Calculated properties

DFT-r2SCAN gives Al2MgTe2O10 (P4_2/mnm) a cell volume (30 atoms) of 302.4 Å³.